First-principles data

BiZnIn2O6 (R3)
functional: r2SCAN meta-GGA
mean Bader charge on bismuth atoms: 2.14 e
mean Bader charge on zinc atoms: 1.37 e
mean Bader charge on indium atoms: 1.95 e
mean Bader charge on oxygen atoms: -1.24 e

Y2SnS4 (R-3m)
functional: r2SCAN meta-GGA
V/N: 26.1 Å³ per atom